Simulation summary

anatase TiO2 [I41/amd], interstitial Cu
functional: r2SCAN with HSE06 band edges
remark: further charges may be stable
unpaired electron number in the q = +3 state: 0.00
unpaired electron number in the q = +2 state: 1
unpaired electron number in the q = +1 state: 0.00